Calculated properties

Task: estimate the PET-OMat-S (machine-learned potential) result for NbSi2C3 (space group #119) (ε = -3% along [001], all other strain components zero).
Answer: energy difference ΔE with respect to the unstrained lattice 10.88 meV atom⁻¹ and tension-positive uniaxial stress -10.07 GPa

Q: What does DFT-r2SCAN give for Au2S (space group #224) (biaxial ε_∥ = +2%, (001) plane)?
A: The energy difference ΔE with respect to the unstrained lattice is 1.269 meV atom⁻¹ and the mean in-plane stress σ_∥ (positive = tensile) is 0.436 GPa.

Q: What does DFT-PBEsol give for SnSi11 (space group #115) (biaxial ε_∥ = +3%, (001) plane)?
A: The energy difference ΔE with respect to the unstrained lattice is 17.06 meV atom⁻¹ and the mean in-plane stress σ_∥ (positive = tensile) is 4.127 GPa.

Q: What does DFT-PBE give for orthorhombic La2Ti2O7 (space group #36) (shear strain of +4.5% between the [001] and [100] directions)?
A: The energy difference ΔE with respect to the unstrained lattice is 8.379 meV atom⁻¹ and the shear stress is 4.572 GPa.

Task: estimate the SevenNet-0 (machine-learned potential) result for ScAlN2 (space group Pna21) (-2.25% biaxial strain in the (100) plane) (remark: doubtful: it relaxed to a cell whose proportions differ from the given one's by over 8%).
Answer: energy difference ΔE with respect to the unstrained lattice 8.370 meV atom⁻¹ and mean in-plane stress σ_∥ (positive = tensile) -4.808 GPa

Task: estimate the CHGNet 0.3.0 (machine-learned potential) result for Ti2AlC MAX phase (+3% biaxial strain in (0001), no Poisson relaxation).
Answer: energy difference ΔE with respect to the unstrained lattice 20.25 meV atom⁻¹ and mean in-plane stress σ_∥ (positive = tensile) 7.087 GPa

Task: estimate the GFN1-xTB (tight binding) result for BN (space group #42) (biaxial ε_∥ = +3%, (010) plane).
Answer: energy difference ΔE with respect to the unstrained lattice 51.18 meV atom⁻¹ and mean in-plane stress σ_∥ (positive = tensile) 27.55 GPa

Q: What does GFN1-xTB (tight binding) give for Ga5AlAs6 (space group #156) (biaxial ε_∥ = -2.4%, (0001) plane)?
A: The energy difference ΔE with respect to the unstrained lattice is 9.294 meV atom⁻¹ and the mean in-plane stress σ_∥ (positive = tensile) is -2.965 GPa.

Q: What does DFT (LDA) give for LiZnP (space group F-43m) (-1.5% uniaxial strain along [001], other dimensions held)?
A: The energy difference ΔE with respect to the unstrained lattice is 1.499 meV atom⁻¹ and the tension-positive uniaxial stress is -2.222 GPa.

Task: estimate the Stillinger-Weber (force field) result for 8H-ZnS (space group #186) (biaxial ε_∥ = -1.2%, (0001) plane).
Answer: energy difference ΔE with respect to the unstrained lattice 2.080 meV atom⁻¹ and mean in-plane stress σ_∥ (positive = tensile) -1.530 GPa

Q: What does MACE-MPA-0 (machine-learned potential) give for Ti2WSi2Ge4 (space group #5) (+0.8% uniaxial deformation along [010])?
A: The energy difference ΔE with respect to the unstrained lattice is 0.705 meV atom⁻¹ and the tension-positive uniaxial stress is 1.854 GPa.

Task: estimate the PET-MAD-S 1.6 (machine-learned potential) result for B1 LiCl (biaxial ε_∥ = +1.5%, (110) plane).
Answer: energy difference ΔE with respect to the unstrained lattice 1.728 meV atom⁻¹ and mean in-plane stress σ_∥ (positive = tensile) 1.080 GPa

Task: estimate the PW91 result for KYS2 (space group R-3m) (+0.75% biaxial strain in the (0001) plane).
Answer: energy difference ΔE with respect to the unstrained lattice 0.851 meV atom⁻¹ and mean in-plane stress σ_∥ (positive = tensile) 0.748 GPa

Q: What does MACE-MPA-0 (machine-learned potential) give for orthorhombic tridymite (SiO2) (space group #20) (biaxial ε_∥ = +1%, (001) plane)?
A: The energy difference ΔE with respect to the unstrained lattice is 0.703 meV atom⁻¹ and the mean in-plane stress σ_∥ (positive = tensile) is 0.661 GPa.

Task: estimate the DFT-PBE result for ZnGeN2 (space group R-3m) (-2.4% biaxial strain in the (0001) plane).
Answer: energy difference ΔE with respect to the unstrained lattice 17.82 meV atom⁻¹ and mean in-plane stress σ_∥ (positive = tensile) -12.46 GPa

Q: What does PBE+D3(BJ) give for Al2PSb (space group P3m1) (-4.5% biaxial strain in the (0001) plane, other dimensions held)?
A: The energy difference ΔE with respect to the unstrained lattice is 55.31 meV atom⁻¹ and the mean in-plane stress σ_∥ (positive = tensile) is -8.864 GPa.